Simulation summary

| Formula | Symmetry | Theory | Result |
|---|---|---|---|
| chalcopyrite zinc tin arsenide | - | HISS | unit cell volume (16 atoms) 400.0 Å³; volume per atom 25.00 Å³ |
| Sr2Ag3Au | Fmmm | r²SCAN | unit cell volume (Z = 8) 1260 Å³ |
| TiMoW4PtAl | Pm | PBEsol | unit cell volume (8 atoms) 122.4 Å³ |
| Sr$_2$Cu$_4$Ga$_3$Ge | P$\bar{4}$m2 | r²SCAN | unit cell volume 187.1 Å³; number of atoms in the cell 10 |
| Ba$_3$Ru$_4$Ga$_{12}$ | P4/mmm | r²SCAN | unit cell volume 443.3 Å³; number of atoms in the cell 19 |
| Ga$_4$SnGeS$_2$ | I$\bar{4}$ | r²SCAN | unit cell volume 377.1 Å³; number of formula units Z 2 |
| Ti$_2$GeO | R3m | PBEsol | unit cell volume (hexagonal axes, Z = 3) 149.5 Å³ |
| rock salt sodium bromide | - | optB88-vdW | unit cell volume (Z = 4) 210.1 Å³ |
| BaPt$_2$P | Fddd | HSE06 | unit cell volume (32 atoms) 838.0 Å³ |
| ordered In$_{0.25}$Al$_{0.75}$Sb | P3m1 | HSE06 | unit cell volume (8 atoms) 245.5 Å³ |
| NiCu$_8$Sn$_3$ | I$\bar{4}$m2 | PBEsol | unit cell volume (Z = 2) 328.7 Å³ |
| KSbO$_3$ (potassium metaantimonate) | Pm$\bar{3}$m | r²SCAN | unit cell volume 62.20 Å³; number of formula units Z 1 |